Calculated properties

compound & space group & case & theory & remark & result \\
\hline
Sr3Li2Mg2P4 & P-3m1 & - & PET-OMAD-S (machine-learned potential) & - & lowest zone-center optical phonon frequency (negative if imaginary) 70.65 cm-1 \\
YNi2Zn & #51 & palladium-on-nickel substitution (Pd_Ni) (11-fold site), with 6.25% palladium & r2SCAN & - & cell length a 4.940 Å; b-axis length 3.954 Å; lattice constant c 6.598 Å; avg. dopant–NN distance (11 neighbors) 2.676 Å; relative change in mean atomic volume 1.307 % \\
ordered Cu3Sn0.5Si0.5 & #25 & - & r2SCAN & metallic, and in good metals electrons carry most of the heat & B/G ratio 2.72; longitudinal wave speed cL 4.94 km/s; shear sound velocity 2.45 km/s; mean sound speed 2.75 km/s; Debye temperature TD 350 K; κ_min 1.0 W/mK \\
non-crystalline (In2O3)0.301(SnO2)0.529(Ga2O3)0.169 & - & - & r2SCAN+rVV10 & a learned potential made the glass & optical relative permittivity ε_opt 4.20; zero-frequency dielectric constant 14.3 \\
ordered Mg0.4Zn0.6O & #139 & - & PBEsol & - & lowest zone-center optical phonon frequency (negative if imaginary) 102.6 cm-1; direction-averaged lattice contribution to the thermal conductivity at 300 K 12.75 W/mK; lattice contribution to the thermal conductivity normal to the c axis at 300 K 13.65 W/mK; average κL at 300 K (isotopically pure) 12.94 W/mK \\
CuBe2GaTe4 & I-42m & - & r2SCAN+rVV10 & - & calculated band-gap energy 1.06 eV \\
NbFe2C2 & #164 & double counting: fixed, bands: pbesol, kelvin: 600 & PBEsol+DMFT at 600 K with a fixed double counting & - & magnetic-ion share of the DMFT DOS at the gap edge where that share is smaller (0 if gapless or if a wide band sets the gap) 0.00 % \\
Cu8As & #139 & - & r2SCAN & - & V/N 12.0 A^3/atom \\
Cs3Ag2PuCl8 & C2/m & - & HSE06 & - & calculated band-gap energy 3.49 eV \\
YOCl & #166 & tellurium-on-chlorine substitution (Te_Cl), 1 of 8 replaced & r2SCAN+D3(BJ) & doubtful: differences from other cells or methods may come from unequal k-meshes, smearings or other settings & maximum local spin moment 0.661 μ_B \\
La4O4Se3(110)/BaBr2(101) stack & - & - & r2SCAN+rVV10 & - & work of separation 0.99 J m-2; minimum interfacial distance 2.43 Å; interfacial dipole -1.02 eV \\
Si2Ge3C & #8 & - & PBEsol & - & density of states N(E) averaged over approximately EF ± 0.2 eV 0.093 states/eV per atom \\